Ga2CS (P-4m2)
functional: r²SCAN
volume of the conventional unit cell: 63.04 Å³
number of formula units Z: 1

Cs4SiBr3 (I-43m)
functional: r²SCAN
volume of the unit cell: 3013 Å³
number of atoms in the cell: 64
volume per atom: 47.08 Å³

Ni2B (P63/mmc)
functional: r2SCAN-L
volume of the unit cell: 55.69 Å³
number of atoms in the cell: 6
volume per atom: 9.282 Å³

Hg2Zn3Te5 (I-4m2)
functional: SevenNet-l3i5 (machine-learned potential)
unit cell volume: 646.2 Å³
number of atoms in the cell: 20